With DFT (r2SCAN), we obtain for Co$_2$ZnGa (space group No. 123) an optical dielectric constant (real part, 633 nm) of 1.8 and an imaginary part of the dielectric function at 633 nm of 19.

Calculations on CaIrGaAl (space group No. 36) with DFT (r2SCAN) yield an optical dielectric constant (real part, 633 nm) of -9.9 and an imaginary part of the dielectric function at 633 nm of 12.

With DFT (r2SCAN), we obtain for ScIn (space group P4/mmm) an optical dielectric constant (real part, 633 nm) of 5.5 and an imaginary part of the dielectric function at 633 nm of 16.

Calculations on Ca$_4$Pd$_2$Ag$_5$ (space group No. 10) with DFT (r2SCAN) yield an optical dielectric constant (real part, 633 nm) of -7.4 and an imaginary part of the dielectric function at 633 nm of 11.

Calculations on Nb$_3$V$_8$Al (space group No. 156) with DFT (r2SCAN) yield an optical dielectric constant (real part, 633 nm) of -0.40 and an imaginary part of the dielectric function at 633 nm of 32.

Calculations on Ca$_2$LaRhPt$_2$Pb$_3$ (space group No. 38) with DFT (r2SCAN) yield an optical dielectric constant (real part, 633 nm) of 1.2 and an imaginary part of the dielectric function at 633 nm of 20.

With DFT (r2SCAN), we obtain for Pd$_8$Au$_2$B (space group No. 44) an optical dielectric constant (real part, 633 nm) of -6.3 and an imaginary part of the dielectric function at 633 nm of 19.

Calculations on Tb$_3$Cu$_4$Sn$_4$ (space group No. 71) with DFT (r2SCAN) yield an optical dielectric constant (real part, 633 nm) of 5.5 and an imaginary part of the dielectric function at 633 nm of 17.

With DFT (r2SCAN), we obtain for BaPd$_3$Ag$_9$ (space group No. 12) an optical dielectric constant (real part, 633 nm) of -7.0 and an imaginary part of the dielectric function at 633 nm of 10.

Calculations on Ba3Pd4Sn2 (space group C2/m) with DFT (r2SCAN) yield an optical dielectric constant (real part, 633 nm) of 0.33 and an imaginary part of the dielectric function at 633 nm of 12.

Calculations on Ca$_2$Au$_9$Sn (space group No. 166) with DFT (r2SCAN) yield an optical dielectric constant (real part, 633 nm) of -11 and an imaginary part of the dielectric function at 633 nm of 12.

Calculations on Ca$_2$Ni$_3$Ga$_2$ (space group No. 12) with DFT (r2SCAN) yield an optical dielectric constant (real part, 633 nm) of -5.1 and an imaginary part of the dielectric function at 633 nm of 13.

Calculations on NbCo2B2 (space group P21/m) with DFT (r2SCAN) yield an optical dielectric constant (real part, 633 nm) of 2.4 and an imaginary part of the dielectric function at 633 nm of 27.

Calculations on WMo$_2$ (space group No. 12) with DFT (r2SCAN) yield an optical dielectric constant (real part, 633 nm) of 3.3 and an imaginary part of the dielectric function at 633 nm of 30.

Calculations on Ba$_3$AuO (space group No. 12) with r²SCAN+rVV10 yield an optical dielectric constant (real part, 633 nm) of -2.0 and an imaginary part of the dielectric function at 633 nm of 7.8.

Calculations on CoPdSe$_4$ (space group No. 10) with r²SCAN+rVV10 yield an optical dielectric constant (real part, 633 nm) of 1.2 and an imaginary part of the dielectric function at 633 nm of 24.

With DFT (r2SCAN), we obtain for Pd$_2$Pt$_8$Zn (space group No. 12) an optical dielectric constant (real part, 633 nm) of -21 and an imaginary part of the dielectric function at 633 nm of 25.

Calculations on La$_3$Ni$_4$Si$_2$ (space group No. 12) with DFT (r2SCAN) yield an optical dielectric constant (real part, 633 nm) of -0.68 and an imaginary part of the dielectric function at 633 nm of 17.

Calculations on Au$_2$TaAl (space group No. 99) with DFT (r2SCAN) yield an optical dielectric constant (real part, 633 nm) of 3.7 and an imaginary part of the dielectric function at 633 nm of 23.

With DFT (r2SCAN), we obtain for La$_2$Ni$_4$AgP$_3$ (space group No. 115) an optical dielectric constant (real part, 633 nm) of 5.1 and an imaginary part of the dielectric function at 633 nm of 15.

Calculations on AgZn2Ga8 (space group C2/m) with DFT (r2SCAN) yield an optical dielectric constant (real part, 633 nm) of -24 and an imaginary part of the dielectric function at 633 nm of 32.

Calculations on MoMnFe$_2$ (space group No. 216) with DFT (r2SCAN) yield an optical dielectric constant (real part, 633 nm) of 0.98 and an imaginary part of the dielectric function at 633 nm of 33.

With DFT (r2SCAN), we obtain for ullmannite-type NiSbSe an optical dielectric constant (real part, 633 nm) of 6.5 and an imaginary part of the dielectric function at 633 nm of 20.

With DFT (r2SCAN), we obtain for Y$_2$Ir$_3$PtGe$_4$ (space group No. 115) an optical dielectric constant (real part, 633 nm) of -4.2 and an imaginary part of the dielectric function at 633 nm of 14.

Calculations on LaAl$_2$Ge$_2$ (space group No. 164) with DFT (r2SCAN) yield an optical dielectric constant (real part, 633 nm) of 12 and an imaginary part of the dielectric function at 633 nm of 14.

Calculations on HoPdGa$_2$ (space group No. 63) with DFT (r2SCAN) yield an optical dielectric constant (real part, 633 nm) of -1.8 and an imaginary part of the dielectric function at 633 nm of 18.

Calculations on HfZr$_9$Sn$_2$ (space group No. 123) with DFT (r2SCAN) yield an optical dielectric constant (real part, 633 nm) of -2.2 and an imaginary part of the dielectric function at 633 nm of 20.

Calculations on RuAsO4 (space group I41md) with DFT (r2SCAN) yield an optical dielectric constant (real part, 633 nm) of 5.2 and an imaginary part of the dielectric function at 633 nm of 6.4.

With DFT (r2SCAN), we obtain for Ta4SiSb2 (space group I4/mcm) an optical dielectric constant (real part, 633 nm) of 7.0 and an imaginary part of the dielectric function at 633 nm of 25.

With DFT (r2SCAN), we obtain for ScTaNb4 (space group P-1) an optical dielectric constant (real part, 633 nm) of -11 and an imaginary part of the dielectric function at 633 nm of 19.

Calculations on Ni12Sn3Sb (space group P4/mmm) with DFT (r2SCAN) yield an optical dielectric constant (real part, 633 nm) of -13 and an imaginary part of the dielectric function at 633 nm of 20.

With DFT (r2SCAN), we obtain for HfNbSnC (space group No. 186) an optical dielectric constant (real part, 633 nm) of 3.1 and an imaginary part of the dielectric function at 633 nm of 17.